r²SCAN run on V2K4O7 in No. 19 finished: self-trapping energy EST for electrons = 0.90 eV, electron polaron level below the CBM = 1.97 eV, EST (electron localised on a metal or metalloid) = 0.90 eV